Computed values

Ga7InLi8Te16 (P1) was studied in r2SCAN+rVV10, where its total spin moment per formula unit equals 0.00 μB.